With r²SCAN+rVV10, we obtain for ClH5Rb6 [C2/m, no. 12] a S_vib at 50 K of 92 J/(mol K), a S_vib at 100 K of 192 J/(mol K), a S_vib at 200 K of 318 J/(mol K), a S_vib at 298 K of 408 J/(mol K), a S_vib at 600 K of 594 J/(mol K) and a S_vib at 1000 K of 742 J/(mol K). With r2SCAN, we obtain for AgBS2 [R3c, no. 161] a S_vib at 50 K of 25.2 J/(mol K), a S_vib at 100 K of 52.0 J/(mol K), a S_vib at 200 K of 92.4 J/(mol K), a S_vib at 298 K of 121.6 J/(mol K), a S_vib at 600 K of 182.0 J/(mol K) and a S_vib at 1000 K of 230.4 J/(mol K). With r²SCAN+U, we obtain for Ca2CoO6Te [P21/c, no. 14] a S_vib at 50 K of 8 J/(mol K), a S_vib at 100 K of 42 J/(mol K), a S_vib at 200 K of 122 J/(mol K), a S_vib at 298 K of 192 J/(mol K), a S_vib at 600 K of 343 J/(mol K) and a S_vib at 1000 K of 465 J/(mol K). With r2SCAN, we obtain for Cs3NaPb4 [Cmcm, no. 63] a S_vib at 50 K of 149.6 J/(mol K), a S_vib at 100 K of 266.4 J/(mol K), a S_vib at 200 K of 398.4 J/(mol K), a S_vib at 298 K of 476.8 J/(mol K), a S_vib at 600 K of 615.2 J/(mol K) and a S_vib at 1000 K of 716.8 J/(mol K). With r2SCAN, we obtain for AgF6ScZn [P-31c, no. 163] a S_vib at 50 K of 32.4 J/(mol K), a S_vib at 100 K of 87.3 J/(mol K), a S_vib at 200 K of 183.6 J/(mol K), a S_vib at 298 K of 256.5 J/(mol K), a S_vib at 600 K of 402.3 J/(mol K) and a S_vib at 1000 K of 513.9 J/(mol K). With r²SCAN+U+rVV10, we obtain for Cr2F12Zn [P-1, no. 2] a S_vib at 50 K of 33 J/(mol K), a S_vib at 100 K of 104 J/(mol K), a S_vib at 200 K of 238 J/(mol K), a S_vib at 298 K of 346 J/(mol K), a S_vib at 600 K of 576 J/(mol K) and a S_vib at 1000 K of 759 J/(mol K). With r2SCAN, we obtain for Al2GeO7Sr2 [P21, no. 4] a S_vib at 50 K of 16 J/(mol K), a S_vib at 100 K of 59 J/(mol K), a S_vib at 200 K of 151 J/(mol K), a S_vib at 298 K of 229 J/(mol K), a S_vib at 600 K of 402 J/(mol K) and a S_vib at 1000 K of 546 J/(mol K). Calculations on GaRhO3 [R-3] with r2SCAN yield a S_vib at 50 K of 2.5 J/(mol K), a S_vib at 100 K of 14.5 J/(mol K), a S_vib at 200 K of 48.0 J/(mol K), a S_vib at 298 K of 80.0 J/(mol K), a S_vib at 600 K of 153.0 J/(mol K) and a S_vib at 1000 K of 213.5 J/(mol K). Calculations on RbAgZrSeS2 [P21/m] with r²SCAN+rVV10 yield a S_vib at 50 K of 33.0 J/(mol K), a S_vib at 100 K of 85.8 J/(mol K), a S_vib at 200 K of 167.4 J/(mol K), a S_vib at 298 K of 222.0 J/(mol K), a S_vib at 600 K of 323.4 J/(mol K) and a S_vib at 1000 K of 399.0 J/(mol K). With r²SCAN+U, we obtain for F6GaV [R-3, no. 148] a S_vib at 50 K of 8.8 J/(mol K), a S_vib at 100 K of 38.4 J/(mol K), a S_vib at 200 K of 109.6 J/(mol K), a S_vib at 298 K of 168.8 J/(mol K), a S_vib at 600 K of 292.8 J/(mol K) and a S_vib at 1000 K of 391.2 J/(mol K). Calculations on MoNi3 [Pmmn, no. 59] with r2SCAN yield a S_vib at 50 K of 4.8 J/(mol K), a S_vib at 100 K of 26.8 J/(mol K), a S_vib at 200 K of 74.8 J/(mol K), a S_vib at 298 K of 110.0 J/(mol K), a S_vib at 600 K of 176.4 J/(mol K) and a S_vib at 1000 K of 226.8 J/(mol K). Calculations on InAl2P3 [Cc] with r2SCAN yield a S_vib at 50 K of 12.0 J/(mol K), a S_vib at 100 K of 39.6 J/(mol K), a S_vib at 200 K of 97.2 J/(mol K), a S_vib at 298 K of 144.0 J/(mol K), a S_vib at 600 K of 239.4 J/(mol K) and a S_vib at 1000 K of 313.8 J/(mol K). With r2SCAN, we obtain for beta-MnNi a S_vib at 50 K of 2.2 J/(mol K), a S_vib at 100 K of 13.0 J/(mol K), a S_vib at 200 K of 36.6 J/(mol K), a S_vib at 298 K of 54.2 J/(mol K), a S_vib at 600 K of 87.4 J/(mol K) and a S_vib at 1000 K of 112.6 J/(mol K). Calculations on In2SiTe [I-42d, no. 122] with r²SCAN+rVV10 yield a S_vib at 50 K of 30.0 J/(mol K), a S_vib at 100 K of 68.4 J/(mol K), a S_vib at 200 K of 122.8 J/(mol K), a S_vib at 298 K of 159.2 J/(mol K), a S_vib at 600 K of 226.4 J/(mol K) and a S_vib at 1000 K of 276.8 J/(mol K). With r²SCAN+rVV10, we obtain for Rb2PtS2 [Immm] a S_vib at 50 K of 31.0 J/(mol K), a S_vib at 100 K of 78.0 J/(mol K), a S_vib at 200 K of 145.5 J/(mol K), a S_vib at 298 K of 191.0 J/(mol K), a S_vib at 600 K of 275.0 J/(mol K) and a S_vib at 1000 K of 338.0 J/(mol K). Calculations on EuO8RbS2 [C2/c, no. 15] with r2SCAN yield a S_vib at 50 K of 31 J/(mol K), a S_vib at 100 K of 86 J/(mol K), a S_vib at 200 K of 180 J/(mol K), a S_vib at 298 K of 253 J/(mol K), a S_vib at 600 K of 415 J/(mol K) and a S_vib at 1000 K of 554 J/(mol K).